First-principles data

[rSCAN] Ag2Se (space group Pn-3m): cell volume V (Z = 2) = 180.1 Å³, volume per atom = 30.01 Å³
[rSCAN] Ti2AlN (space group R3m): cell volume V (hexagonal axes) = 156.9 Å³, number of formula units Z = 3
[PET-OMAD-S (machine-learned potential)] GaIn2BAs4 (space group P3m1): cell volume V (Z = 1) = 184.6 Å³
[PBEsol] ordered Sr0.5Ca0.5Se2 (space group P4/nbm): cell volume V (12 atoms) = 301.9 Å³
[PET-OMAD-S+D3(BJ) (machine-learned potential)] ZnCd2BeS4 (space group R3m): cell volume V (hexagonal axes) = 478.7 Å³, number of formula units Z = 3, volume per atom = 19.95 Å³
[r²SCAN] Al12Mo (space group Im-3): cell volume V (Z = 2) = 426.9 Å³
[rVV10] TcNiPdSe6 (space group P312): cell volume V (9 atoms) = 187.8 Å³
[HSE06+D3] CF5NS2 (space group P-1): cell volume V = 279.7 Å³, number of formula units Z = 2
[HSE06] IrRbS2 (space group P-3m1): cell volume V (Z = 1) = 85.15 Å³, volume per atom = 21.29 Å³
[r²SCAN] Ca10O25P6 (space group P-6): cell volume V (41 atoms) = 530.5 Å³, volume per atom = 12.94 Å³
[r2SCAN+rVV10] TiMo3As4 (space group Pm): cell volume V = 130.6 Å³, number of formula units Z = 1
[r2SCAN+rVV10] HgTl2Se2 (space group Cmc21): cell volume V = 610.2 Å³, number of atoms in the cell = 20
[PBE] ZnMn4O8 (space group C2/m): cell volume V (26 atoms) = 295.5 Å³
[r²SCAN] MnSr2SeO6 (space group I4/m) (remark: not the ground state): cell volume V (20 atoms) = 236.0 Å³, volume per atom = 11.80 Å³
[r2SCAN+rVV10] SnCdCu2Te4 (space group I-42m): cell volume V = 475.5 Å³, number of formula units Z = 2
[PBEsol] BNbC2 (space group P63mc): cell volume V (8 atoms) = 80.35 Å³, volume per atom = 10.04 Å³
[PBE0] ordered Ba0.5Sr0.5MoO4 (space group Pm): cell volume V (12 atoms) = 200.6 Å³
[r²SCAN] HfGaTe (space group P4/nmm): cell volume V (6 atoms) = 128.6 Å³
[r²SCAN] InCo3N (space group Pm-3m) (remark: doubtful): cell volume V = 55.85 Å³, number of atoms in the cell = 5, volume per atom = 11.17 Å³
[GFN1-xTB (tight binding)] SnSi2Ge3 (space group C2): cell volume V = 295.2 Å³, number of atoms in the cell = 12
[PBEsol] MgSn2ZnO4 (space group P4/mmm): cell volume V (8 atoms) = 106.1 Å³
[PBEsol] SnAg2MgTe4 (space group Fmm2): cell volume V (32 atoms) = 1046 Å³
[LAK] BaNaP (space group P-62m): cell volume V = 259.0 Å³, number of atoms in the cell = 9, volume per atom = 28.78 Å³
[r2SCAN+rVV10] BiAsN (space group C2/m): cell volume V (12 atoms) = 337.9 Å³, volume per atom = 28.16 Å³